Simulation summary

| crystal | symmetry | method | result |
|---|---|---|---|
| RhPd2Pt2 | R-3m | DFT-r2SCAN | total magnetic moment per atom 0.5 Bohr magnetons per atom |
| TmAsS | Pnma | DFT-r2SCAN | volume-normalized absorption cross section of a small nanosphere in water (400–700 nm) 17 μm²/μm³; volume-normalized absorption cross section of a small nanosphere in water (700–1350 nm) 3.1 μm²/μm³ |